Calculated properties

With r²SCAN+U, we obtain for monoclinic FeAu3O6 (C2/m, No. 12) (at 600 K) a median free path of the heat carriers of 23 nm, a median speed of heat-carrying phonons of 2.7 km/s and a median relaxation time of heat-carrying phonons of 7.8 ps.